First-principles data

At the r2SCAN+rVV10 shifted to the HSE06 gap level, Rb<sub>2</sub>SeBr<sub>4</sub>Cl<sub>2</sub> (I4/mmm, #139) shows a refractive index extrapolated to infinite wavelength of 2.25, an ε<sub>inf</sub> of 5.07, an index of refraction at 589 nm of 2.50, a long-wavelength refractive-index anisotropy of 0.212, a birefringence at a wavelength of 589 nm of 0.361 and an optical absorption edge at 1 μm⁻¹ (direct transitions only) of 2.85 eV.

At the r2SCAN shifted to the HSE06 gap level, Li<sub>8</sub>As<sub>2</sub>Po (Immm, #71) shows a refractive index extrapolated to infinite wavelength of 2.67, an ε<sub>inf</sub> of 7.14, an index of refraction at 589 nm of 2.97, a long-wavelength refractive-index anisotropy of 0.100, a birefringence at a wavelength of 589 nm of 0.178 and an optical absorption edge at 1 μm⁻¹ (direct transitions only) of 2.53 eV.

According to r2SCAN+rVV10 shifted to the HSE06 gap, Rb<sub>2</sub>CuRhBr<sub>6</sub> (P-3m1, #164) has a refractive index extrapolated to infinite wavelength of 2.14, an ε<sub>inf</sub> of 4.57, an index of refraction at 589 nm of 2.32, a long-wavelength refractive-index anisotropy of 0.151, a birefringence at a wavelength of 589 nm of 0.710 and an optical absorption edge at 1 μm⁻¹ (direct transitions only) of 1.60 eV.

At the r2SCAN shifted to the HSE06 gap level, KBa4B3N6 (Im-3m) shows a refractive index extrapolated to infinite wavelength of 2.00, an ε<sub>inf</sub> of 4.02, an index of refraction at 589 nm of 2.07, a V-number of 20, an optical absorption edge at 1 μm⁻¹ (direct transitions only) of 3.67 eV and a theoretical onset energy in excess of the band gap E<sub>g</sub> of 0.59 eV.

At the r2SCAN+rVV10 shifted to the HSE06 gap level, PdPS (Pbcn) shows a refractive index extrapolated to infinite wavelength of 3.30, an ε<sub>inf</sub> of 10.9, an index of refraction at 589 nm of 4.05, a long-wavelength refractive-index anisotropy of 0.639, a birefringence at a wavelength of 589 nm of 0.875 and an optical absorption edge at 1 μm⁻¹ (direct transitions only) of 2.00 eV.

At the r2SCAN shifted to the HSE06 gap+SOC level, CsLuTe2 (P63/mmc) shows a refractive index extrapolated to infinite wavelength of 2.49, an ε<sub>inf</sub> of 6.22, an index of refraction at 589 nm of 2.78, a long-wavelength refractive-index anisotropy of 0.095, a birefringence at a wavelength of 589 nm of 0.179 and an optical absorption edge at 1 μm⁻¹ (direct transitions only) of 2.64 eV.

According to r2SCAN+U shifted to the HSE06 gap, In3UI2Br6 (C2/m) has a refractive index extrapolated to infinite wavelength of 2.55, an ε<sub>inf</sub> of 6.49, an index of refraction at 589 nm of 2.02, a long-wavelength refractive-index anisotropy of 0.597, a birefringence at a wavelength of 589 nm of 0.468 and an optical absorption edge at 1 μm⁻¹ (direct transitions only) of 0.61 eV.

At the r2SCAN shifted to the HSE06 gap+SOC level, K<sub>2</sub>ZnPo<sub>2</sub> (Ibam, #72) shows a refractive index extrapolated to infinite wavelength of 2.50, an ε<sub>inf</sub> of 6.26, an index of refraction at 589 nm of 2.90, a long-wavelength refractive-index anisotropy of 0.187, a birefringence at a wavelength of 589 nm of 0.296 and an optical absorption edge at 1 μm⁻¹ (direct transitions only) of 1.50 eV.

At the r2SCAN+rVV10 shifted to the HSE06 gap level, Rb<sub>3</sub>Nd<sub>2</sub>TbS<sub>6</sub> (C2/m, #12) shows a refractive index extrapolated to infinite wavelength of 2.16, an ε<sub>inf</sub> of 4.66, an index of refraction at 589 nm of 2.26, a long-wavelength refractive-index anisotropy of 0.101, a birefringence at a wavelength of 589 nm of 0.129 and a V-number of 14.

According to r2SCAN+U shifted to the HSE06 gap, CaAg<sub>2</sub>NiF<sub>6</sub> (Pmmn, #59) has a refractive index extrapolated to infinite wavelength of 1.59, an ε<sub>inf</sub> of 2.53, an index of refraction at 589 nm of 1.61, a long-wavelength refractive-index anisotropy of 0.007, a birefringence at a wavelength of 589 nm of 0.009 and a V-number of 46.

According to r2SCAN shifted to the HSE06 gap, K2CeUN4 (P2/m) has a refractive index extrapolated to infinite wavelength of 2.42, an ε<sub>inf</sub> of 5.84, an index of refraction at 589 nm of 2.57, a long-wavelength refractive-index anisotropy of 0.520, a birefringence at a wavelength of 589 nm of 0.628 and a V-number of 11.

According to r2SCAN+rVV10 shifted to the HSE06 gap, C<sub>27</sub>H<sub>20</sub>Br<sub>2</sub>O<sub>3</sub> (P1, #1) has a refractive index extrapolated to infinite wavelength of 1.78, an ε<sub>inf</sub> of 3.18, an index of refraction at 589 nm of 1.83, a long-wavelength refractive-index anisotropy of 0.183, a birefringence at a wavelength of 589 nm of 0.207 and a V-number of 22.

At the r2SCAN shifted to the HSE06 gap level, CaSi<sub>2</sub>B<sub>2</sub>O<sub>8</sub> (P-1, #2) shows a refractive index extrapolated to infinite wavelength of 1.74, an ε<sub>inf</sub> of 3.04, an index of refraction at 589 nm of 1.75, a long-wavelength refractive-index anisotropy of 0.010, a birefringence at a wavelength of 589 nm of 0.010 and a V-number of 96. Experiment gives CaSi2B2O8 (danburite) a refractive index of 1.63 (at 589 nm, birefringent). Experiment gives CaSi2B2O8 (danburite, Pnma) a size of the birefringence of 0.006 (single crystal, at 589 nm, approximate, yellow natural gem).

At the r2SCAN+U shifted to the HSE06 gap level, FeSnWO<sub>6</sub> (C2/c, #15) shows a refractive index extrapolated to infinite wavelength of 2.35, an ε<sub>inf</sub> of 5.51, an index of refraction at 589 nm of 2.61, a long-wavelength refractive-index anisotropy of 0.189, a birefringence at a wavelength of 589 nm of 0.439 and an optical absorption edge at 1 μm⁻¹ (direct transitions only) of 1.96 eV.

According to r2SCAN+U shifted to the HSE06 gap, CaLa<sub>3</sub>Co<sub>2</sub>O<sub>8</sub> (Cm, #8) has a refractive index extrapolated to infinite wavelength of 2.46, an ε<sub>inf</sub> of 6.07, a long-wavelength refractive-index anisotropy of 0.507, a birefringence at a wavelength of 589 nm of 0.727 and an optical absorption edge at 1 μm⁻¹ (direct transitions only) of 1.78 eV.

At the r2SCAN+rVV10 shifted to the HSE06 gap level, CsCrP<sub>2</sub>O<sub>2</sub>Se<sub>4</sub>S (C2, #5) shows a refractive index extrapolated to infinite wavelength of 3.13, an ε<sub>inf</sub> of 9.78, an index of refraction at 589 nm of 2.43, a long-wavelength refractive-index anisotropy of 1.741, a birefringence at a wavelength of 589 nm of 0.629 and an optical absorption edge at 1 μm⁻¹ (direct transitions only) of 0.94 eV.

According to r2SCAN shifted to the HSE06 gap, LiSrP<sub>3</sub>O<sub>9</sub> (P-1, #2) has a refractive index extrapolated to infinite wavelength of 1.59, an ε<sub>inf</sub> of 2.53, an index of refraction at 589 nm of 1.60, a long-wavelength refractive-index anisotropy of 0.030, a birefringence at a wavelength of 589 nm of 0.031 and a V-number of 84.

According to r2SCAN+rVV10 shifted to the HSE06 gap, Ba<sub>2</sub>SmInS<sub>5</sub> (Cmc2<sub>1</sub>, #36) has a refractive index extrapolated to infinite wavelength of 2.33, an ε<sub>inf</sub> of 5.42, an index of refraction at 589 nm of 2.46, a long-wavelength refractive-index anisotropy of 0.044, a birefringence at a wavelength of 589 nm of 0.054 and an optical absorption edge at 1 μm⁻¹ (direct transitions only) of 2.75 eV.

At the r2SCAN+U shifted to the HSE06 gap level, Ni<sub>2</sub>Co<sub>3</sub>Te<sub>3</sub>O<sub>16</sub> (Cm, #8) shows a refractive index extrapolated to infinite wavelength of 2.37, an ε<sub>inf</sub> of 5.61, an index of refraction at 589 nm of 2.77, a long-wavelength refractive-index anisotropy of 0.285, a birefringence at a wavelength of 589 nm of 0.755 and an optical absorption edge at 1 μm⁻¹ (direct transitions only) of 1.49 eV.

According to r2SCAN shifted to the HSE06 gap, Rb<sub>2</sub>NpF<sub>7</sub> (C2/c, #15) has a refractive index extrapolated to infinite wavelength of 1.59, an ε<sub>inf</sub> of 2.54, an index of refraction at 589 nm of 1.62, a long-wavelength refractive-index anisotropy of 0.056, a birefringence at a wavelength of 589 nm of 0.060 and a V-number of 35.

At the r2SCAN+rVV10 shifted to the HSE06 gap level, NH<sub>4</sub>CuWSe<sub>4</sub> (P1, #1) shows a refractive index extrapolated to infinite wavelength of 2.67, an ε<sub>inf</sub> of 7.11, an index of refraction at 589 nm of 3.30, a long-wavelength refractive-index anisotropy of 0.197, a birefringence at a wavelength of 589 nm of 0.323 and an optical absorption edge at 1 μm⁻¹ (direct transitions only) of 2.21 eV.

According to r2SCAN shifted to the HSE06 gap, RbKHfO<sub>3</sub> (C2/c, #15) has a refractive index extrapolated to infinite wavelength of 1.72, an ε<sub>inf</sub> of 2.94, an index of refraction at 589 nm of 1.74, a long-wavelength refractive-index anisotropy of 0.060, a birefringence at a wavelength of 589 nm of 0.062 and a V-number of 44.

At the r2SCAN+rVV10 shifted to the HSE06 gap level, AsHSe<sub>2</sub> (P-1, #2) shows a refractive index extrapolated to infinite wavelength of 3.78, an ε<sub>inf</sub> of 14.3, an index of refraction at 589 nm of 3.31, a long-wavelength refractive-index anisotropy of 1.642, a birefringence at a wavelength of 589 nm of 0.276 and an optical absorption edge at 1 μm⁻¹ (direct transitions only) of 0.49 eV.

According to r2SCAN+rVV10 shifted to the HSE06 gap, Ac(OH)Br<sub>2</sub> (P2<sub>1</sub>/m, #11) has a refractive index extrapolated to infinite wavelength of 1.91, an ε<sub>inf</sub> of 3.64, an index of refraction at 589 nm of 1.94, a long-wavelength refractive-index anisotropy of 0.022, a birefringence at a wavelength of 589 nm of 0.022 and a V-number of 38.